AlV₂ [I4/mmm] was studied in DFT-LDA, where its cell volume V equals 81.28 Å³ and its number of formula units Z equals 2.

Within SevenNet-l3i5+D3(BJ) (machine-learned potential), K2Li2GeSe4 [Fddd] is found to have a cell volume V of 1878 Å³, a number of formula units Z of 8 and a volume per atom of 26.08 Å³.

Within r2SCAN meta-GGA, Al₂MnV [P4/mmm] (remark: doubtful) is found to have a cell volume V (4 atoms) of 55.82 Å³ and a volume per atom of 13.95 Å³.

GeSi₃ [C2] was studied in DFT (PBE), where its cell volume V equals 306.7 Å³ and its number of atoms in the cell equals 16.

Within PET-OMat-S (machine-learned potential), AsSbU [P4/nmm] is found to have a cell volume V of 145.3 Å³ and a number of atoms in the cell of 6.

Within r2SCAN meta-GGA, Al₂Ca₄O₁₁Si₂ [C2] is found to have a cell volume V (38 atoms) of 408.9 Å³ and a volume per atom of 10.76 Å³.

Within PET-OMat-S (machine-learned potential), Na2PdH4 [I4/mmm] is found to have a cell volume V (Z = 2) of 183.9 Å³.

S₃SeZr₂ [P3m1] was studied in DFT-LDA, where its cell volume V equals 130.3 Å³ and its number of atoms in the cell equals 6.

CdHg₂S₆Zn₃ [P1] was studied in MACE-MPA-0 (machine-learned potential), where its cell volume V (Z = 1) equals 278.2 Å³.

Within PET-MAD-S 1.6 (machine-learned potential), AlLa₂Pt [Amm2] is found to have a cell volume V of 216.0 Å³, a number of formula units Z of 2 and a volume per atom of 27.00 Å³.

Ge₂Pt₅RuSi [Pm] was studied in DFT (PBE), where its cell volume V equals 139.6 Å³ and its number of atoms in the cell equals 9.

Within r2SCAN meta-GGA, Cs₂HgSnTe₄ [I-42m] is found to have a cell volume V of 649.9 Å³, a number of atoms in the cell of 16 and a volume per atom of 40.62 Å³.

Br₁₀NRe₂Tl₃ [I4/mmm] was studied in r2SCAN+rVV10, where its cell volume V equals 954.2 Å³ and its number of atoms in the cell equals 32.

Within DFT (PBE), B5AlSb6 [Cm] is found to have a cell volume V (24 atoms) of 493.0 Å³.

Within r2SCAN meta-GGA, PtTl₄ [Im-3m] is found to have a cell volume V of 292.2 Å³ and a number of formula units Z of 2.

Within HSE06 hybrid DFT, CsBiOSe [P4/nmm] is found to have a cell volume V (Z = 2) of 257.0 Å³.

Ga₂SSeTe₂Tl₂ [Pm] was studied in PET-OMAD-S (machine-learned potential), where its cell volume V (16 atoms) equals 434.2 Å³.

Within r2SCAN meta-GGA, RbRuO3 [R-3m] is found to have a cell volume V (hexagonal axes) of 458.3 Å³ and a number of atoms in the cell of 30.

Within r2SCAN meta-GGA, O₅PV [C2] is found to have a cell volume V of 478.0 Å³ and a number of atoms in the cell of 42.

Within r2SCAN meta-GGA, Mn3Co4Ge [I4/mmm] is found to have a cell volume V of 183.8 Å³, a number of formula units Z of 2 and a volume per atom of 11.49 Å³.

Cd₂SSe [I-42d] was studied in HSE06 hybrid DFT, where its cell volume V equals 435.5 Å³ and its number of formula units Z equals 4.

Within r2SCAN meta-GGA, ScCoH6 [R-3m] is found to have a cell volume V (hexagonal axes) of 154.4 Å³, a number of atoms in the cell of 24 and a volume per atom of 6.432 Å³.

Within PBE+D3(BJ), CdCu₂O₄Si [P-3m1] is found to have a cell volume V (Z = 1) of 93.81 Å³.

Within DFT-LDA, Ba2NiZn [R3m] is found to have a cell volume V (hexagonal axes, 12 atoms) of 379.3 Å³.